First-principles data

* C2H4LiNaO5 (space group P-1): r2SCAN+rVV10 heat capacity Cv at 50 K 42 J/(mol K), heat capacity Cv at 100 K 94 J/(mol K), heat capacity Cv at 200 K 147 J/(mol K), heat capacity Cv at 298 K 177 J/(mol K), heat capacity Cv at 600 K 234 J/(mol K), heat capacity Cv at 1000 K 272 J/(mol K)
* BaSrMgSbP (space group Cmc21): r2SCAN+rVV10 heat capacity Cv at 50 K 47.0 J/(mol K), heat capacity Cv at 100 K 87.0 J/(mol K), heat capacity Cv at 200 K 112.0 J/(mol K), heat capacity Cv at 298 K 118.5 J/(mol K), heat capacity Cv at 600 K 123.0 J/(mol K), heat capacity Cv at 1000 K 124.0 J/(mol K)
* Mg2FePtO6 (space group R3): r2SCAN+U heat capacity Cv at 50 K 16 J/(mol K), heat capacity Cv at 100 K 61 J/(mol K), heat capacity Cv at 200 K 145 J/(mol K), heat capacity Cv at 298 K 189 J/(mol K), heat capacity Cv at 600 K 231 J/(mol K), heat capacity Cv at 1000 K 243 J/(mol K)
* K2SnO2 (space group P212121): r²SCAN heat capacity Cv at 50 K 37.5 J/(mol K), heat capacity Cv at 100 K 70.5 J/(mol K), heat capacity Cv at 200 K 99.5 J/(mol K), heat capacity Cv at 298 K 110.5 J/(mol K), heat capacity Cv at 600 K 120.5 J/(mol K), heat capacity Cv at 1000 K 123.0 J/(mol K)
* K2Se2O7 (space group C2/c): r²SCAN heat capacity Cv at 50 K 67 J/(mol K), heat capacity Cv at 100 K 122 J/(mol K), heat capacity Cv at 200 K 179 J/(mol K), heat capacity Cv at 298 K 210 J/(mol K), heat capacity Cv at 600 K 251 J/(mol K), heat capacity Cv at 1000 K 265 J/(mol K)
* Ca3InP3 (space group Pnma): r²SCAN heat capacity Cv at 50 K 39.9 J/(mol K), heat capacity Cv at 100 K 99.4 J/(mol K), heat capacity Cv at 200 K 147.7 J/(mol K), heat capacity Cv at 298 K 161.7 J/(mol K), heat capacity Cv at 600 K 171.5 J/(mol K), heat capacity Cv at 1000 K 173.6 J/(mol K)
* Ti4N3 (space group Cmmm): r²SCAN heat capacity Cv at 50 K 7.0 J/(mol K), heat capacity Cv at 100 K 39.2 J/(mol K), heat capacity Cv at 200 K 97.3 J/(mol K), heat capacity Cv at 298 K 128.8 J/(mol K), heat capacity Cv at 600 K 161.0 J/(mol K), heat capacity Cv at 1000 K 169.4 J/(mol K)
* SrLaAuTe3 (space group Pnma): r2SCAN+rVV10 heat capacity Cv at 50 K 88.8 J/(mol K), heat capacity Cv at 100 K 128.4 J/(mol K), heat capacity Cv at 200 K 144.0 J/(mol K), heat capacity Cv at 298 K 147.0 J/(mol K), heat capacity Cv at 600 K 148.8 J/(mol K), heat capacity Cv at 1000 K 149.4 J/(mol K)
* L12 VPd3: r²SCAN heat capacity Cv at 50 K 30.0 J/(mol K), heat capacity Cv at 100 K 68.4 J/(mol K), heat capacity Cv at 200 K 90.0 J/(mol K), heat capacity Cv at 298 K 95.2 J/(mol K), heat capacity Cv at 600 K 98.8 J/(mol K), heat capacity Cv at 1000 K 99.2 J/(mol K)
* BaMg5Sb4 (space group P-3m1): r2SCAN+rVV10 heat capacity Cv at 50 K 94 J/(mol K), heat capacity Cv at 100 K 172 J/(mol K), heat capacity Cv at 200 K 223 J/(mol K), heat capacity Cv at 298 K 237 J/(mol K), heat capacity Cv at 600 K 246 J/(mol K), heat capacity Cv at 1000 K 248 J/(mol K)
* NbRhSn (space group F-43m): r²SCAN heat capacity Cv at 50 K 17.4 J/(mol K), heat capacity Cv at 100 K 45.6 J/(mol K), heat capacity Cv at 200 K 65.4 J/(mol K), heat capacity Cv at 298 K 70.2 J/(mol K), heat capacity Cv at 600 K 73.8 J/(mol K), heat capacity Cv at 1000 K 74.4 J/(mol K)
* Y2CS (space group R-3m): r²SCAN heat capacity Cv at 50 K 14.4 J/(mol K), heat capacity Cv at 100 K 45.2 J/(mol K), heat capacity Cv at 200 K 76.4 J/(mol K), heat capacity Cv at 298 K 87.6 J/(mol K), heat capacity Cv at 600 K 96.4 J/(mol K), heat capacity Cv at 1000 K 98.4 J/(mol K)
* MgInAlTe4 (space group I-4): r2SCAN+rVV10 heat capacity Cv at 50 K 75.6 J/(mol K), heat capacity Cv at 100 K 121.1 J/(mol K), heat capacity Cv at 200 K 155.4 J/(mol K), heat capacity Cv at 298 K 165.2 J/(mol K), heat capacity Cv at 600 K 172.2 J/(mol K), heat capacity Cv at 1000 K 173.6 J/(mol K)
* Ba2YScS5 (space group Cmc21): r2SCAN+rVV10 heat capacity Cv at 50 K 61.2 J/(mol K), heat capacity Cv at 100 K 134.1 J/(mol K), heat capacity Cv at 200 K 191.7 J/(mol K), heat capacity Cv at 298 K 207.9 J/(mol K), heat capacity Cv at 600 K 220.5 J/(mol K), heat capacity Cv at 1000 K 223.2 J/(mol K)
* Ba3Zr2MoO9 (space group C2/m): r2SCAN+U heat capacity Cv at 50 K 64 J/(mol K), heat capacity Cv at 100 K 156 J/(mol K), heat capacity Cv at 200 K 262 J/(mol K), heat capacity Cv at 298 K 309 J/(mol K), heat capacity Cv at 600 K 354 J/(mol K), heat capacity Cv at 1000 K 366 J/(mol K)
* Mn2Fe(PO4)3 (space group C2/c): r2SCAN+U heat capacity Cv at 50 K 43 J/(mol K), heat capacity Cv at 100 K 119 J/(mol K), heat capacity Cv at 200 K 229 J/(mol K), heat capacity Cv at 298 K 295 J/(mol K), heat capacity Cv at 600 K 389 J/(mol K), heat capacity Cv at 1000 K 425 J/(mol K)
* Np2Se5 (space group P42/nmc): r²SCAN heat capacity Cv at 50 K 79.8 J/(mol K), heat capacity Cv at 100 K 137.9 J/(mol K), heat capacity Cv at 200 K 163.8 J/(mol K), heat capacity Cv at 298 K 169.4 J/(mol K), heat capacity Cv at 600 K 173.6 J/(mol K), heat capacity Cv at 1000 K 174.3 J/(mol K)
* Gd3MnGaS7 (space group P63): r²SCAN heat capacity Cv at 50 K 77 J/(mol K), heat capacity Cv at 100 K 169 J/(mol K), heat capacity Cv at 200 K 251 J/(mol K), heat capacity Cv at 298 K 275 J/(mol K), heat capacity Cv at 600 K 293 J/(mol K), heat capacity Cv at 1000 K 296 J/(mol K)
* Rb2MoO2S2 (space group C2/c): r2SCAN+rVV10 heat capacity Cv at 50 K 62.3 J/(mol K), heat capacity Cv at 100 K 102.2 J/(mol K), heat capacity Cv at 200 K 135.1 J/(mol K), heat capacity Cv at 298 K 149.8 J/(mol K), heat capacity Cv at 600 K 165.9 J/(mol K), heat capacity Cv at 1000 K 171.5 J/(mol K)
* CsEuAsS3 (space group P21/c): r2SCAN+rVV10 heat capacity Cv at 50 K 63.0 J/(mol K), heat capacity Cv at 100 K 101.4 J/(mol K), heat capacity Cv at 200 K 131.4 J/(mol K), heat capacity Cv at 298 K 140.4 J/(mol K), heat capacity Cv at 600 K 147.0 J/(mol K), heat capacity Cv at 1000 K 148.8 J/(mol K)
* BaZn2(AsO4)2 (space group R-3): r²SCAN heat capacity Cv at 50 K 52 J/(mol K), heat capacity Cv at 100 K 120 J/(mol K), heat capacity Cv at 200 K 203 J/(mol K), heat capacity Cv at 298 K 247 J/(mol K), heat capacity Cv at 600 K 298 J/(mol K), heat capacity Cv at 1000 K 313 J/(mol K)
* AgCu2NbSe4 (space group P-42m): r2SCAN+rVV10 heat capacity Cv at 50 K 68.0 J/(mol K), heat capacity Cv at 100 K 132.8 J/(mol K), heat capacity Cv at 200 K 176.8 J/(mol K), heat capacity Cv at 298 K 188.8 J/(mol K), heat capacity Cv at 600 K 196.8 J/(mol K), heat capacity Cv at 1000 K 198.4 J/(mol K)
* CaGe4O9 (space group C2): r²SCAN heat capacity Cv at 50 K 34 J/(mol K), heat capacity Cv at 100 K 99 J/(mol K), heat capacity Cv at 200 K 193 J/(mol K), heat capacity Cv at 298 K 248 J/(mol K), heat capacity Cv at 600 K 315 J/(mol K), heat capacity Cv at 1000 K 336 J/(mol K)
* AgCuPdF6 (space group P42nm): r²SCAN heat capacity Cv at 50 K 47.7 J/(mol K), heat capacity Cv at 100 K 112.5 J/(mol K), heat capacity Cv at 200 K 177.3 J/(mol K), heat capacity Cv at 298 K 200.7 J/(mol K), heat capacity Cv at 600 K 217.8 J/(mol K), heat capacity Cv at 1000 K 222.3 J/(mol K)
* BiCdSe2I (space group C2/m): r2SCAN+rVV10 heat capacity Cv at 50 K 68.5 J/(mol K), heat capacity Cv at 100 K 102.5 J/(mol K), heat capacity Cv at 200 K 118.5 J/(mol K), heat capacity Cv at 298 K 121.5 J/(mol K), heat capacity Cv at 600 K 124.0 J/(mol K), heat capacity Cv at 1000 K 124.5 J/(mol K)
* K2Cu(SO4)Cl2 (space group Pnma): r²SCAN heat capacity Cv at 50 K 67 J/(mol K), heat capacity Cv at 100 K 124 J/(mol K), heat capacity Cv at 200 K 172 J/(mol K), heat capacity Cv at 298 K 196 J/(mol K), heat capacity Cv at 600 K 228 J/(mol K), heat capacity Cv at 1000 K 241 J/(mol K)
* SrCd2P2 (space group P-3m1): r²SCAN heat capacity Cv at 50 K 45.5 J/(mol K), heat capacity Cv at 100 K 83.0 J/(mol K), heat capacity Cv at 200 K 110.0 J/(mol K), heat capacity Cv at 298 K 117.5 J/(mol K), heat capacity Cv at 600 K 123.0 J/(mol K), heat capacity Cv at 1000 K 124.0 J/(mol K)
* LTT Pr2NiO4: r2SCAN+U heat capacity Cv at 50 K 27.3 J/(mol K), heat capacity Cv at 100 K 70.0 J/(mol K), heat capacity Cv at 200 K 122.5 J/(mol K), heat capacity Cv at 298 K 144.9 J/(mol K), heat capacity Cv at 600 K 165.9 J/(mol K), heat capacity Cv at 1000 K 171.5 J/(mol K)
* Cu4MnSi2S7 (space group C2): r²SCAN heat capacity Cv at 50 K 81 J/(mol K), heat capacity Cv at 100 K 169 J/(mol K), heat capacity Cv at 200 K 267 J/(mol K), heat capacity Cv at 298 K 305 J/(mol K), heat capacity Cv at 600 K 337 J/(mol K), heat capacity Cv at 1000 K 344 J/(mol K)
* AgAlGe2O6 (space group C2/c): r²SCAN heat capacity Cv at 50 K 41 J/(mol K), heat capacity Cv at 100 K 86 J/(mol K), heat capacity Cv at 200 K 146 J/(mol K), heat capacity Cv at 298 K 180 J/(mol K), heat capacity Cv at 600 K 225 J/(mol K), heat capacity Cv at 1000 K 239 J/(mol K)
* AgCd2GaTe4 (space group I-42m): r2SCAN+rVV10 heat capacity Cv at 50 K 101.6 J/(mol K), heat capacity Cv at 100 K 158.4 J/(mol K), heat capacity Cv at 200 K 187.2 J/(mol K), heat capacity Cv at 298 K 193.6 J/(mol K), heat capacity Cv at 600 K 198.4 J/(mol K), heat capacity Cv at 1000 K 199.2 J/(mol K)
* BaMoO3(SeO3) (space group P21/c): r²SCAN heat capacity Cv at 50 K 44.1 J/(mol K), heat capacity Cv at 100 K 88.2 J/(mol K), heat capacity Cv at 200 K 141.3 J/(mol K), heat capacity Cv at 298 K 170.1 J/(mol K), heat capacity Cv at 600 K 206.1 J/(mol K), heat capacity Cv at 1000 K 216.9 J/(mol K)